Computed values

Task: estimate the r2SCAN meta-GGA result for Li5Pt2H9 [#140].
Answer: bulk modulus 40 GPa

Q: What does r²SCAN+rVV10 give for cubic MgAl2O4 (100) on a fcc Cu (100) substrate (remark: an idealized interface; this method failed its lab check)?
A: The inverse interface capacitance with relaxed ions is 0.1 m²/F and the added equivalent oxide thickness with relaxed ions is 0.0 Å.

Task: estimate the r2SCAN meta-GGA result for a (041)-oriented Y3Cu2Ga surface [#63].
Answer: surface energy 1.13 J/m²

Task: estimate the DFT (PBEsol) result for Ir3CuAl6 [#156] ((0001) in-plane biaxial strain of -2%).
Answer: density of states within about 0.2 eV of the Fermi level 0.361 states/eV per atom, energy relative to the unstrained cell 11.79 meV/atom and mean in-plane stress, positive in tension -6.235 GPa

Q: What does r2SCAN meta-GGA give for HfSnSi2O7 [#5]?
A: The electron mass (at 22° from c) is 0.68 m_e, the electron mass (along b) is 1.4 m_e and the electron mass (at 4° from [101]) is 3.5 m_e.

Task: estimate the HSE12s result for W3Rh2Pt [#123].
Answer: computed band gap 0.00 eV

Task: estimate the Boltzmann equation in PET-OMAD, on a structure that the potential relaxed and DFT didn't result for In7Te10 [#155] (temperature: 300).
Answer: share of the lattice thermal conductivity that is tunnelling between modes at 300 K by the Boltzmann equation in a learned potential 20.45 %, share of the heat-carrying phonons' scattering that is by four-phonon collisions at 300 K by the Boltzmann equation in a learned potential 15.5 %, free path beyond which half of the heat is carried at 300 K by the Boltzmann equation in a learned potential 33.2 nm, lattice thermal conductivity along a at 300 K by the Boltzmann equation in a learned potential 0.34 W/(m K), lattice thermal conductivity along b at 300 K by the Boltzmann equation in a learned potential 0.34 W/(m K) and lattice thermal conductivity along c at 300 K by the Boltzmann equation in a learned potential 0.56 W/(m K)

Q: What does r2SCAN meta-GGA give for Mn substituting for Ir in TaMoIr2 [P4/mmm] (1 in 16)?
A: The density of states within about 0.4 eV of the Fermi level is 0.705 states/eV per atom, the spin polarisation near the Fermi level is -3.30 %, the net spin moment of the cell is 2.865 μB and the largest spin moment on one atom is 3.468 μB.